{"compound": "orthorhombic Be1 Li1 O4 V1", "space_group": "I2₁2₁2₁", "method": "r²SCAN", "conventional cell volume [Å³]": 275.2, "number of atoms in the cell": 28, "volume per atom [Å³]": 9.830}
{"compound": "HfZr2Co9", "space_group": "R-3m", "method": "MACE-MPA-0 (machine-learned potential)", "conventional cell volume (hexagonal axes, Z = 3) [Å³]": 480.1}
{"compound": "orthorhombic Cu1 Mg1 O4 Ti1", "space_group": "Imma", "method": "r²SCAN+U", "conventional cell volume (Z = 4) [Å³]": 304.4}
{"compound": "MgAl₂Se₄ spinel", "method": "r²SCAN", "conventional cell volume [Å³]": 1246, "number of atoms in the cell": 56}
{"compound": "orthorhombic Au2 In1 Sb1", "space_group": "Pmma", "method": "GGA-PBEsol", "conventional cell volume (Z = 2) [Å³]": 179.7}
{"compound": "trigonal C4 Si1 Ti1 V2", "space_group": "P3m1", "method": "GGA-PBEsol", "conventional cell volume (Z = 1) [Å³]": 90.73}
{"compound": "tetragonal As4 Cd1 Ge1 Si1 Zn1", "space_group": "I4̄", "method": "r²SCAN", "conventional cell volume [Å³]": 372.2, "number of atoms in the cell": 16}
{"compound": "InSbTe3", "space_group": "P-1", "method": "vdW-DF-cx", "conventional cell volume [Å³]": 314.1, "number of formula units Z": 2}
{"compound": "Th4Co5AlSi14", "space_group": "I4", "method": "r²SCAN", "conventional cell volume (48 atoms) [Å³]": 805.4, "volume per atom [Å³]": 16.78}
{"compound": "ScSeS", "space_group": "C2/m", "method": "PET-OMAD-S (machine-learned potential)", "conventional cell volume (12 atoms) [Å³]": 257.9}
{"compound": "ScAg2In", "space_group": "Fm-3m", "method": "CHGNet 0.3.0 (machine-learned potential)", "conventional cell volume [Å³]": 315.1, "number of formula units Z": 4}
{"compound": "monoclinic Cu2 O2 Pb1", "space_group": "C2/c", "method": "HSE06+D3", "conventional cell volume (20 atoms) [Å³]": 288.0}
{"compound": "orthorhombic As2 In5 P3", "space_group": "Imm2", "method": "GFN1-xTB (tight binding)", "conventional cell volume (20 atoms) [Å³]": 542.7}
{"compound": "tetragonal Au1 Cd1 Ge2 La1", "space_group": "I4̄m2", "method": "GGA-PBEsol", "conventional cell volume (10 atoms) [Å³]": 211.1}
{"compound": "monoclinic Ge1 O8 Si1 Ti2", "space_group": "C2/m", "method": "GGA-PBEsol", "conventional cell volume [Å³]": 228.3, "number of formula units Z": 2}
{"compound": "cubic F1 H1 In1", "space_group": "F4̄3m", "method": "SevenNet-0 (machine-learned potential)", "conventional cell volume [Å³]": 165.4, "number of atoms in the cell": 12}
{"compound": "InGa6P7", "space_group": "R3", "method": "HSE", "conventional cell volume (hexagonal axes, Z = 3) [Å³]": 885.5, "volume per atom [Å³]": 21.08}
{"compound": "tetragonal Pb2 Pd1", "space_group": "I4/mcm", "method": "GGA-PBEsol", "conventional cell volume [Å³]": 274.0, "number of atoms in the cell": 12}
{"compound": "KCdCO3F", "space_group": "P-6m2", "method": "PET-OMat-S (machine-learned potential)", "conventional cell volume (7 atoms) [Å³]": 102.9}
{"compound": "rhombohedral La1 Ni1 O3", "space_group": "R3̄c", "method": "r²SCAN+U", "conventional cell volume (hexagonal axes, Z = 6) [Å³]": 341.7}
{"compound": "Si2GeC", "space_group": "P-4m2", "method": "DFT-LDA", "conventional cell volume (Z = 1) [Å³]": 59.04}
{"compound": "triclinic O25 Ti1 V9", "space_group": "P1", "method": "r²SCAN+U", "conventional cell volume [Å³]": 912.1, "number of atoms in the cell": 70, "volume per atom [Å³]": 13.03}
{"compound": "Ca3Pd3Al8", "space_group": "C2/m", "method": "r²SCAN", "conventional cell volume (Z = 2) [Å³]": 525.8, "volume per atom [Å³]": 18.78}
{"compound": "orthorhombic Cd5 Se3 Te2", "space_group": "Imm2", "method": "PET-OMAD-S (machine-learned potential)", "conventional cell volume [Å³]": 608.7, "number of atoms in the cell": 20}